[rev-vdW-DF2] monoclinic CuAsTe (space group P2_1/m, no. 11): calculated density = 6.53 g/cm³, electronic DOS g(E_F) = 0.281 per eV per atom
[r²SCAN+rVV10] monoclinic Ba2PdUO6 (space group C2/m, no. 12): shear modulus = 23 GPa, Young modulus = 63 GPa
[r²SCAN+rVV10] tetragonal MnNiP (space group P4/nmm, no. 129): E_f = -0.64 eV atom⁻¹
[DFT (r2SCAN)] fluorite-type HgF2: calculated density = 9.28 g/cm³, energy relative to competing phases = -221 meV per atom, energy of cohesion = 2.35 eV atom⁻¹; vs measured: cohesive energy = 2.25 eV per atom (heats of formation)